First-principles data

monoclinic Ca2NiTeO6 (space group P21/c)
functional: r2SCAN+U
shear modulus G: 73.5 GPa
elastic modulus: 190 GPa
Poisson's ratio (μ): 0.29
density: 5.18 g/cc
bulk modulus: 151 GPa
elastic anisotropy index Aᵁ: 0.11

tetragonal Sr2Pt3ZnSi4 (space group P-4m2)
functional: DFT-r2SCAN
shear modulus G: 50.3 GPa
elastic modulus: 132 GPa
Poisson's ratio (μ): 0.31
density: 8.47 g/cc
bulk modulus: 116 GPa
elastic anisotropy index Aᵁ: 0.41

monoclinic AgTe2S4 (space group C2/m)
functional: r2SCAN+rVV10
shear modulus G: 9.8 GPa
elastic modulus: 26.9 GPa
Poisson's ratio (μ): 0.37
density: 4.48 g/cc
bulk modulus: 32.1 GPa
elastic anisotropy index Aᵁ: 5.4

orthorhombic Mn3Os13 (space group Amm2)
functional: DFT-r2SCAN
shear modulus G: 208 GPa
elastic modulus: 514 GPa

orthorhombic C10H14N4O4S (space group Fdd2)
functional: r2SCAN+rVV10
shear modulus G: 8.3 GPa
elastic modulus: 21.8 GPa
Poisson's ratio (μ): 0.31
density: 1.53 g/cc
bulk modulus: 19.0 GPa
elastic anisotropy index Aᵁ: 0.37

orthorhombic SrCu5Al7 (space group Imm2)
functional: DFT-r2SCAN
shear modulus G: 75 GPa
elastic modulus: 182 GPa

orthorhombic Sc4Se3S (space group Cmmm)
functional: DFT-r2SCAN
shear modulus G: 46.8 GPa
elastic modulus: 120 GPa
Poisson's ratio (μ): 0.28
density: 4.72 g/cc
bulk modulus: 91.1 GPa
elastic anisotropy index Aᵁ: 1.4

tetragonal Ba2SrLaRu2Nb2O12 (space group P42/nnm)
functional: DFT-r2SCAN
shear modulus G: 70 GPa
elastic modulus: 187 GPa

cubic YBi2Mn3O11 (space group Pn-3)
functional: DFT-r2SCAN
shear modulus G: 84 GPa
elastic modulus: 216 GPa

C12H10N2S2Sn (space group P-1)
functional: r2SCAN+rVV10
shear modulus G: 5.6 GPa
elastic modulus: 14.5 GPa
Poisson's ratio (μ): 0.29
density: 1.98 g/cc
bulk modulus: 11.3 GPa
elastic anisotropy index Aᵁ: 1.8

L12 Pd3Au (space group Pm-3m)
functional: DFT-r2SCAN
shear modulus G: 47.7 GPa
elastic modulus: 131 GPa
Poisson's ratio (μ): 0.37
density: 13.8 g/cc
bulk modulus: 174 GPa
elastic anisotropy index Aᵁ: 1.5

Mg16Co15InGe16 (space group I-42m)
functional: DFT-r2SCAN
shear modulus G: 50 GPa
elastic modulus: 125 GPa

monoclinic TlTcH2Cl8 (space group C2/m)
functional: r2SCAN+rVV10
shear modulus G: 8.1 GPa
elastic modulus: 20.1 GPa
Poisson's ratio (μ): 0.24
density: 3.48 g/cc
bulk modulus: 11.4 GPa
elastic anisotropy index Aᵁ: 2.9

rhombohedral Bi2MgInO6 (space group R3)
functional: DFT-r2SCAN
shear modulus G: 51.5 GPa
elastic modulus: 135 GPa
Poisson's ratio (μ): 0.31
density: 8.04 g/cc
bulk modulus: 114 GPa
elastic anisotropy index Aᵁ: 0.18

tetragonal Cu2AgAu3 (space group P4/mmm)
functional: DFT-r2SCAN
shear modulus G: 28.3 GPa
elastic modulus: 79.6 GPa
Poisson's ratio (μ): 0.41
density: 14.8 g/cc
bulk modulus: 145 GPa
elastic anisotropy index Aᵁ: 2.7

orthorhombic Sc5CP2 (space group Pbam)
functional: DFT-r2SCAN
shear modulus G: 69.5 GPa
elastic modulus: 170 GPa
Poisson's ratio (μ): 0.22
density: 3.63 g/cc
bulk modulus: 98.2 GPa
elastic anisotropy index Aᵁ: 0.82

Mn2CrO4 (space group C2/c)
functional: r2SCAN+U
shear modulus G: 57.1 GPa
elastic modulus: 154 GPa
Poisson's ratio (μ): 0.35
density: 4.88 g/cc
bulk modulus: 171 GPa
elastic anisotropy index Aᵁ: 0.64

monoclinic NbV2W7 (space group P2/m)
functional: DFT-r2SCAN
shear modulus G: 113 GPa
elastic modulus: 300 GPa

orthorhombic Ti4Ni2Pt3 (space group Cmmm)
functional: DFT-r2SCAN
shear modulus G: 79 GPa
elastic modulus: 210 GPa

monoclinic Ca3Fe6Sn2O16 (space group Pm)
functional: r2SCAN+U
shear modulus G: 77.3 GPa
elastic modulus: 199 GPa
Poisson's ratio (μ): 0.29
density: 5.10 g/cc
bulk modulus: 154 GPa
elastic anisotropy index Aᵁ: 0.26

hexagonal NbCoIr (space group P63/mmc)
functional: DFT-r2SCAN
shear modulus G: 121 GPa
elastic modulus: 313 GPa
Poisson's ratio (μ): 0.30
density: 13.7 g/cc
bulk modulus: 261 GPa
elastic anisotropy index Aᵁ: 0.44

K3NaW2O8 (space group C2/c)
functional: DFT-r2SCAN
shear modulus G: 17.1 GPa
elastic modulus: 43.2 GPa
Poisson's ratio (μ): 0.26
density: 4.42 g/cc
bulk modulus: 29.0 GPa
elastic anisotropy index Aᵁ: 0.92

Fe3PtAs8 (space group P2/m)
functional: DFT-r2SCAN
shear modulus G: 79.3 GPa
elastic modulus: 192 GPa
Poisson's ratio (μ): 0.21
density: 8.09 g/cc
bulk modulus: 94.4 GPa
elastic anisotropy index Aᵁ: 2.8

monoclinic Mg3Ru5P4 (space group Pm)
functional: DFT-r2SCAN
shear modulus G: 72.8 GPa
elastic modulus: 192 GPa
Poisson's ratio (μ): 0.32
density: 6.89 g/cc
bulk modulus: 171 GPa
elastic anisotropy index Aᵁ: 0.47